Br8Ca2KNp in P2/m; r²SCAN+rVV10; shortest Ca–Br distance: 2.84 Å; shortest Np–Br distance: 2.87 Å; shortest K–Br distance: 3.12 Å
KAgRu2O8 in C2/m; r2SCAN; E_f: -0.92 eV atom⁻¹
Sb2TeS2 in C2/m; r²SCAN and r²SCAN+rVV10; εs: 39.9
B2Na2Se7 in C2/c; r²SCAN shifted to the HSE06 gap; refractive index n (λ → ∞): 2.39; optical permittivity ε_opt: 5.73; refractive index at 589 nm: 2.59; Δn(λ → ∞): 0.455; Δn at 589 nm: 0.638; absorption threshold for vertical transitions at α = 1 μm⁻¹: 2.73 eV
V4ZnAlC2 in P-6m2; WC; calculated E_gap: 0.00 eV
tetragonal BaO4W, using the r²SCAN-relaxed structure; HSE06 with spin-orbit coupling; calculated direct band gap: 6.34 eV
Zr5AgSb3 in P63/mcm; r2SCAN; average linear thermal expansion coefficient at 1000 K: 10.4 ppm/K; average linear thermal expansion coefficient at 1300 K: 10.5 ppm/K
Co2Si2U in I4/mmm; r2SCAN; E_f: -0.62 eV atom⁻¹